CaGaTaO5 in C2/c was studied in r2SCAN, where its energy above hull equals 6 meV/atom, its cohesive energy equals 6.32 eV/atom, its density equals 5.94 g/cm³ and its formation energy with spin-orbit coupling equals -2.932 eV/atom.
Within r2SCAN, Sr3B2N4 in Pm-3m is found to have an energy above hull of 7 meV/atom, a cohesive energy of 5.38 eV/atom and a density of 3.81 g/cm³. Experiment gives Sr3B2N4 (α, cubic, Im-3m) a density of 3.8 g/cm³ (calculated from X-ray cell).
K4NpTa3O12 in Im-3m was studied in r2SCAN, where its energy above hull equals 36 meV/atom, its cohesive energy equals 6.20 eV/atom, its density equals 6.98 g/cm³ and its formation energy with spin-orbit coupling equals -2.920 eV/atom.
Within r²SCAN+rVV10, K3Y3PuS8 in R-3m is found to have an energy above hull of 24 meV/atom, a cohesive energy of 5.05 eV/atom, a density of 3.60 g/cm³ and a formation energy with spin-orbit coupling of -2.112 eV/atom.
Within r²SCAN+U+rVV10, Rb2Fe2I7 in Cm is found to have an energy above hull of 77 meV/atom, a density of 3.89 g/cm³ and a formation energy with spin-orbit coupling of -0.782 eV/atom.
Within r²SCAN+rVV10, (NH3)2·H2O in P21/c is found to have an energy above hull of 0.0 meV/atom, a cohesive energy of 3.39 eV/atom and a density of 1.05 g/cm³.
AgBi5Te8 in F-43m was studied in r²SCAN+rVV10, where its energy above hull equals 90 meV/atom, its cohesive energy equals 2.72 eV/atom, its density equals 6.87 g/cm³ and its formation energy with spin-orbit coupling equals -0.083 eV/atom.
Within r²SCAN+rVV10, Tl2Mg3Cl8 in C2/m is found to have an energy above hull of 40 meV/atom, a cohesive energy of 3.49 eV/atom, a density of 3.65 g/cm³ and a formation energy with spin-orbit coupling of -1.870 eV/atom.
Cs3BaSr2Cl9 in P-3m1 was studied in r²SCAN+rVV10, where its energy above hull equals 68 meV/atom, its cohesive energy equals 4.01 eV/atom and its density equals 3.02 g/cm³.
La3BiS6 in R-3 was studied in r²SCAN+rVV10, where its energy above hull equals 78 meV/atom, its cohesive energy equals 5.31 eV/atom, its density equals 4.62 g/cm³ and its formation energy with spin-orbit coupling equals -1.908 eV/atom.
DyY3N4 in Pm-3m was studied in r2SCAN (remark: 4f levels left out), where its energy above hull equals 0.0 meV/atom and its density equals 6.88 g/cm³.
Within r²SCAN+rVV10, 1T-Sc2CCl2 in P-3m1 is found to have an energy above hull of 0.0 meV/atom, a cohesive energy of 5.63 eV/atom and a density of 3.18 g/cm³.
K2NaGaBr4 in P2/m was studied in r²SCAN+rVV10, where its energy above hull equals 79 meV/atom, its cohesive energy equals 3.03 eV/atom and its density equals 3.24 g/cm³.
BaAg2SiSe3S in Cm was studied in r²SCAN+rVV10, where its energy above hull equals 11 meV/atom, its cohesive energy equals 4.02 eV/atom and its density equals 5.41 g/cm³.
Within r2SCAN, Ba5SiO4Cl6 in C2/c is found to have an energy above hull of 0.0 meV/atom, a cohesive energy of 5.22 eV/atom and a density of 4.12 g/cm³.
C14H12BBrF4O2 in P-1 was studied in r²SCAN+rVV10, where its energy above hull equals 224 meV/atom, its cohesive energy equals 5.03 eV/atom and its density equals 1.83 g/cm³.
Cu2NiF6 in C2/c was studied in r²SCAN+U, where its energy above hull equals 87 meV/atom and its density equals 4.81 g/cm³.
Within r²SCAN+U, CrP2O6 in C2/c is found to have an energy above hull of 79 meV/atom and a density of 3.24 g/cm³.
RbRuHCl6 in P-1 was studied in r²SCAN+rVV10, where its energy above hull equals 41 meV/atom, its cohesive energy equals 3.08 eV/atom and its density equals 3.18 g/cm³.
Within r²SCAN+rVV10, C2H4ONF in P-1 is found to have an energy above hull of 204 meV/atom, a cohesive energy of 4.37 eV/atom and a density of 1.66 g/cm³.
Within r²SCAN+rVV10, Rb3Tl3HgCl8 in R-3m is found to have an energy above hull of 54 meV/atom, a cohesive energy of 2.92 eV/atom, a density of 4.31 g/cm³ and a formation energy with spin-orbit coupling of -1.499 eV/atom.
Er3CrS6 in Pnnm was studied in r2SCAN (remark: 4f levels left out), where its energy above hull equals 8 meV/atom, its density equals 6.36 g/cm³ and its net moment without 4f moments equals 3 μB per formula unit.
quadruple perovskite BiCu3Cr4O12 in Im-3 was studied in r²SCAN+U, where its energy above hull equals 1 meV/atom, its density equals 6.81 g/cm³ and its formation energy with spin-orbit coupling equals -1.645 eV/atom.
AgMoF6 in P-1 was studied in r²SCAN+U, where its energy above hull equals 0.0 meV/atom and its density equals 4.26 g/cm³.